First-principles data

With r²SCAN, we obtain for Ti3Mn2Rh (P4/mmm) a Drude plasma energy ħΩ_p of 3.89 eV, an rms Fermi velocity ⟨v_F²⟩^(1/2) of 4.22 ×10⁵ m/s, a ρ·λ of 15.2 ×10⁻¹⁶ Ω m², a plasma frequency along the direction where it is lowest of 3.19 eV, an ω$_p$,max of 4.20 eV and a resistivity scaling figure of merit ρλ for the best axis of 12.7 ×10⁻¹⁶ Ω m².

Calculations on UTeF (P-6m2) with r²SCAN yield a Drude plasma energy ħΩ_p of 0.40 eV, an rms Fermi velocity ⟨v_F²⟩^(1/2) of 2.11 ×10⁵ m/s, a ρ·λ of 743 ×10⁻¹⁶ Ω m², a plasma frequency along the direction where it is lowest of 0.27 eV, an ω$_p$,max of 0.58 eV and a resistivity scaling figure of merit ρλ for the best axis of 374 ×10⁻¹⁶ Ω m².

Calculations on Fe$_2$Ni (P-3m1) with r²SCAN yield a Drude plasma energy ħΩ_p of 7.01 eV, an rms Fermi velocity ⟨v_F²⟩^(1/2) of 4.63 ×10⁵ m/s, a ρ·λ of 6.64 ×10⁻¹⁶ Ω m², a plasma frequency along the direction where it is lowest of 6.83 eV, an ω$_p$,max of 7.37 eV and a resistivity scaling figure of merit ρλ for the best axis of 5.66 ×10⁻¹⁶ Ω m².

With r²SCAN, we obtain for YPd$_2$In$_3$ (Immm) a Drude plasma energy ħΩ_p of 4.41 eV, an rms Fermi velocity ⟨v_F²⟩^(1/2) of 5.86 ×10⁵ m/s, a ρ·λ of 16.1 ×10⁻¹⁶ Ω m², a plasma frequency along the direction where it is lowest of 3.40 eV, an ω$_p$,max of 5.70 eV and a resistivity scaling figure of merit ρλ for the best axis of 9.80 ×10⁻¹⁶ Ω m².

Calculations on InCu2Ce (Fm-3m, no. 225) with r²SCAN yield a Drude plasma energy ħΩ_p of 3.27 eV, an rms Fermi velocity ⟨v_F²⟩^(1/2) of 2.94 ×10⁵ m/s, a ρ·λ of 20.8 ×10⁻¹⁶ Ω m² and a transport spin polarization P$_t$ of -54 %.

With r²SCAN, we obtain for VPdCu (P4/nmm) a Drude plasma energy ħΩ_p of 4.56 eV, an rms Fermi velocity ⟨v_F²⟩^(1/2) of 4.35 ×10⁵ m/s, a ρ·λ of 11.2 ×10⁻¹⁶ Ω m², a plasma frequency along the direction where it is lowest of 3.96 eV, an ω$_p$,max of 4.84 eV and a resistivity scaling figure of merit ρλ for the best axis of 9.98 ×10⁻¹⁶ Ω m².

With r²SCAN, we obtain for Ca3Au6Zn5 (Pmmn) a Drude plasma energy ħΩ_p of 4.33 eV, an rms Fermi velocity ⟨v_F²⟩^(1/2) of 6.10 ×10⁵ m/s, a ρ·λ of 17.3 ×10⁻¹⁶ Ω m², a plasma frequency along the direction where it is lowest of 3.16 eV, an ω$_p$,max of 5.38 eV and a resistivity scaling figure of merit ρλ for the best axis of 11.7 ×10⁻¹⁶ Ω m².

With r²SCAN, we obtain for ordered Zr$_{0.5}$Ti$_{0.5}$W$_2$ (F-43m) a Drude plasma energy ħΩ_p of 4.66 eV, an rms Fermi velocity ⟨v_F²⟩^(1/2) of 6.33 ×10⁵ m/s and a ρ·λ of 15.8 ×10⁻¹⁶ Ω m².

Calculations on La$_4$Mg$_3$Co (P4/mmm) with r²SCAN yield a Drude plasma energy ħΩ_p of 2.89 eV, an rms Fermi velocity ⟨v_F²⟩^(1/2) of 3.58 ×10⁵ m/s, a ρ·λ of 22.9 ×10⁻¹⁶ Ω m², a plasma frequency along the direction where it is lowest of 2.11 eV, an ω$_p$,max of 3.22 eV and a resistivity scaling figure of merit ρλ for the best axis of 18.3 ×10⁻¹⁶ Ω m².

Calculations on VPd$_2$Pt$_8$ (C2/m) with r²SCAN yield a Drude plasma energy ħΩ_p of 3.23 eV, an rms Fermi velocity ⟨v_F²⟩^(1/2) of 2.22 ×10⁵ m/s, a ρ·λ of 12.1 ×10⁻¹⁶ Ω m², a plasma frequency along the direction where it is lowest of 2.98 eV, an ω$_p$,max of 3.41 eV and a resistivity scaling figure of merit ρλ for the best axis of 10.7 ×10⁻¹⁶ Ω m².

With r²SCAN, we obtain for Mg$_2$IrGa$_3$ (P6$_3$/mmc) a Drude plasma energy ħΩ_p of 4.95 eV, an rms Fermi velocity ⟨v_F²⟩^(1/2) of 6.92 ×10⁵ m/s, a ρ·λ of 14.7 ×10⁻¹⁶ Ω m², a plasma frequency along the direction where it is lowest of 4.53 eV, an ω$_p$,max of 5.69 eV and a resistivity scaling figure of merit ρλ for the best axis of 11.8 ×10⁻¹⁶ Ω m².

Calculations on CaAg$_2$Au$_2$ (I4/mmm) with r²SCAN yield a Drude plasma energy ħΩ_p of 5.82 eV, an rms Fermi velocity ⟨v_F²⟩^(1/2) of 9.10 ×10⁵ m/s, a ρ·λ of 14.1 ×10⁻¹⁶ Ω m², a plasma frequency along the direction where it is lowest of 4.68 eV, an ω$_p$,max of 7.61 eV and a resistivity scaling figure of merit ρλ for the best axis of 8.19 ×10⁻¹⁶ Ω m².

Calculations on BaMgIrZn$_2$ (P4/mmm) with r²SCAN yield a Drude plasma energy ħΩ_p of 4.39 eV, an rms Fermi velocity ⟨v_F²⟩^(1/2) of 5.79 ×10⁵ m/s, a ρ·λ of 16.7 ×10⁻¹⁶ Ω m², a plasma frequency along the direction where it is lowest of 4.31 eV, an ω$_p$,max of 4.42 eV and a resistivity scaling figure of merit ρλ for the best axis of 16.5 ×10⁻¹⁶ Ω m².

Calculations on Sc$_2$MnNi$_9$ (P4/mmm) with r²SCAN yield a Drude plasma energy ħΩ_p of 3.87 eV, an rms Fermi velocity ⟨v_F²⟩^(1/2) of 3.45 ×10⁵ m/s, a ρ·λ of 13.8 ×10⁻¹⁶ Ω m², a plasma frequency along the direction where it is lowest of 3.02 eV, an ω$_p$,max of 4.23 eV and a resistivity scaling figure of merit ρλ for the best axis of 11.9 ×10⁻¹⁶ Ω m².

Calculations on YbY$_2$RhPd$_2$Pb$_3$ (Amm2) with r²SCAN yield a Drude plasma energy ħΩ_p of 2.26 eV, an rms Fermi velocity ⟨v_F²⟩^(1/2) of 2.15 ×10⁵ m/s, a ρ·λ of 26.9 ×10⁻¹⁶ Ω m², a plasma frequency along the direction where it is lowest of 1.57 eV, an ω$_p$,max of 3.19 eV and a resistivity scaling figure of merit ρλ for the best axis of 14.9 ×10⁻¹⁶ Ω m².

With r²SCAN, we obtain for FeAu2 (I4/mmm) a Drude plasma energy ħΩ_p of 5.44 eV, an rms Fermi velocity ⟨v_F²⟩^(1/2) of 5.69 ×10⁵ m/s, a ρ·λ of 10.4 ×10⁻¹⁶ Ω m², a plasma frequency along the direction where it is lowest of 3.98 eV, an ω$_p$,max of 6.04 eV and a resistivity scaling figure of merit ρλ for the best axis of 8.33 ×10⁻¹⁶ Ω m².

Calculations on Sc$_{10}$Ge$_4$N$_3$ (I4/mmm) with r²SCAN yield a Drude plasma energy ħΩ_p of 2.71 eV, an rms Fermi velocity ⟨v_F²⟩^(1/2) of 2.82 ×10⁵ m/s, a ρ·λ of 20.0 ×10⁻¹⁶ Ω m², a plasma frequency along the direction where it is lowest of 1.90 eV, an ω$_p$,max of 3.03 eV and a resistivity scaling figure of merit ρλ for the best axis of 16.1 ×10⁻¹⁶ Ω m².

Calculations on NiCu$_2$Zn$_9$ (P-1) with r²SCAN yield a Drude plasma energy ħΩ_p of 7.84 eV, an rms Fermi velocity ⟨v_F²⟩^(1/2) of 11.1 ×10⁵ m/s, a ρ·λ of 9.25 ×10⁻¹⁶ Ω m², a plasma frequency along the direction where it is lowest of 7.67 eV, an ω$_p$,max of 8.14 eV and a resistivity scaling figure of merit ρλ for the best axis of 8.78 ×10⁻¹⁶ Ω m².

With r2SCAN+rVV10, we obtain for CaLa2N (R3m) a Drude plasma energy ħΩ_p of 1.44 eV, an rms Fermi velocity ⟨v_F²⟩^(1/2) of 2.94 ×10⁵ m/s, a ρ·λ of 73.0 ×10⁻¹⁶ Ω m², a plasma frequency along the direction where it is lowest of 1.33 eV, an ω$_p$,max of 1.66 eV and a resistivity scaling figure of merit ρλ for the best axis of 59.1 ×10⁻¹⁶ Ω m².

With r2SCAN+rVV10, we obtain for NiAuTe2 (R-3m) a Drude plasma energy ħΩ_p of 3.38 eV, an rms Fermi velocity ⟨v_F²⟩^(1/2) of 6.53 ×10⁵ m/s, a ρ·λ of 28.8 ×10⁻¹⁶ Ω m², a plasma frequency along the direction where it is lowest of 0.99 eV, an ω$_p$,max of 4.08 eV and a resistivity scaling figure of merit ρλ for the best axis of 19.9 ×10⁻¹⁶ Ω m².

Calculations on ScPdGe (Pnma) with r²SCAN yield a Drude plasma energy ħΩ_p of 3.18 eV, an rms Fermi velocity ⟨v_F²⟩^(1/2) of 3.47 ×10⁵ m/s, a ρ·λ of 17.8 ×10⁻¹⁶ Ω m², a plasma frequency along the direction where it is lowest of 2.58 eV, an ω$_p$,max of 4.04 eV and a resistivity scaling figure of merit ρλ for the best axis of 10.5 ×10⁻¹⁶ Ω m².

Calculations on V$_2$PdN (R3m) with r²SCAN yield a Drude plasma energy ħΩ_p of 3.83 eV, an rms Fermi velocity ⟨v_F²⟩^(1/2) of 3.38 ×10⁵ m/s, a ρ·λ of 11.8 ×10⁻¹⁶ Ω m², a plasma frequency along the direction where it is lowest of 3.02 eV, an ω$_p$,max of 4.17 eV and a resistivity scaling figure of merit ρλ for the best axis of 10.1 ×10⁻¹⁶ Ω m².

Calculations on Li$_3$NpSn$_2$S$_6$ (C2/m) with r²SCAN yield a Drude plasma energy ħΩ_p of 2.13 eV, an rms Fermi velocity ⟨v_F²⟩^(1/2) of 3.41 ×10⁵ m/s, a ρ·λ of 39.5 ×10⁻¹⁶ Ω m², a plasma frequency along the direction where it is lowest of 1.22 eV, an ω$_p$,max of 2.57 eV and a resistivity scaling figure of merit ρλ for the best axis of 27.0 ×10⁻¹⁶ Ω m².

Calculations on MnFe$_2$Zn (P4/mmm) with r²SCAN yield a Drude plasma energy ħΩ_p of 5.94 eV, an rms Fermi velocity ⟨v_F²⟩^(1/2) of 5.32 ×10⁵ m/s, a ρ·λ of 9.28 ×10⁻¹⁶ Ω m², a plasma frequency along the direction where it is lowest of 5.65 eV, an ω$_p$,max of 6.07 eV and a resistivity scaling figure of merit ρλ for the best axis of 8.39 ×10⁻¹⁶ Ω m².

With r²SCAN, we obtain for PtAgAu$_2$ (P4/mmm) a Drude plasma energy ħΩ_p of 7.12 eV, an rms Fermi velocity ⟨v_F²⟩^(1/2) of 9.13 ×10⁵ m/s, a ρ·λ of 9.30 ×10⁻¹⁶ Ω m², a plasma frequency along the direction where it is lowest of 6.54 eV, an ω$_p$,max of 7.39 eV and a resistivity scaling figure of merit ρλ for the best axis of 8.28 ×10⁻¹⁶ Ω m².

Calculations on TiAu$_2$Zn (Fm-3m) with r²SCAN yield a Drude plasma energy ħΩ_p of 4.98 eV, an rms Fermi velocity ⟨v_F²⟩^(1/2) of 5.49 ×10⁵ m/s and a ρ·λ of 11.4 ×10⁻¹⁶ Ω m².

Calculations on ScWMo$_2$ (Imm2) with r²SCAN yield a Drude plasma energy ħΩ_p of 5.10 eV, an rms Fermi velocity ⟨v_F²⟩^(1/2) of 4.55 ×10⁵ m/s, a ρ·λ of 9.51 ×10⁻¹⁶ Ω m², a plasma frequency along the direction where it is lowest of 4.18 eV, an ω$_p$,max of 5.94 eV and a resistivity scaling figure of merit ρλ for the best axis of 7.26 ×10⁻¹⁶ Ω m².

With r²SCAN, we obtain for Sr$_8$Sn$_2$Ge (C2/m) a Drude plasma energy ħΩ_p of 1.39 eV, an rms Fermi velocity ⟨v_F²⟩^(1/2) of 2.97 ×10⁵ m/s, a ρ·λ of 82.5 ×10⁻¹⁶ Ω m², a plasma frequency along the direction where it is lowest of 1.26 eV, an ω$_p$,max of 1.55 eV and a resistivity scaling figure of merit ρλ for the best axis of 66.8 ×10⁻¹⁶ Ω m².

Calculations on Ti$_6$AlSn (P-6m2) with r²SCAN yield a Drude plasma energy ħΩ_p of 2.42 eV, an rms Fermi velocity ⟨v_F²⟩^(1/2) of 2.41 ×10⁵ m/s, a ρ·λ of 22.1 ×10⁻¹⁶ Ω m², a plasma frequency along the direction where it is lowest of 2.08 eV, an ω$_p$,max of 2.98 eV and a resistivity scaling figure of merit ρλ for the best axis of 14.4 ×10⁻¹⁶ Ω m².

Calculations on Cs$_2$TlMnBr$_6$ (Fm-3m) with r2SCAN+U+rVV10 yield a Drude plasma energy ħΩ_p of 1.50 eV, an rms Fermi velocity ⟨v_F²⟩^(1/2) of 4.33 ×10⁵ m/s and a ρ·λ of 96.0 ×10⁻¹⁶ Ω m².

With r²SCAN, we obtain for Sr2ScPd4Ge3 (P-4m2) a Drude plasma energy ħΩ_p of 3.53 eV, an rms Fermi velocity ⟨v_F²⟩^(1/2) of 4.67 ×10⁵ m/s, a ρ·λ of 19.0 ×10⁻¹⁶ Ω m², a plasma frequency along the direction where it is lowest of 2.28 eV, an ω$_p$,max of 4.02 eV and a resistivity scaling figure of merit ρλ for the best axis of 14.7 ×10⁻¹⁶ Ω m².

With r²SCAN, we obtain for LaYCuSi$_3$ (Fmmm) a Drude plasma energy ħΩ_p of 2.68 eV, an rms Fermi velocity ⟨v_F²⟩^(1/2) of 4.29 ×10⁵ m/s, a ρ·λ of 32.0 ×10⁻¹⁶ Ω m², a plasma frequency along the direction where it is lowest of 2.51 eV, an ω$_p$,max of 2.77 eV and a resistivity scaling figure of merit ρλ for the best axis of 30.5 ×10⁻¹⁶ Ω m².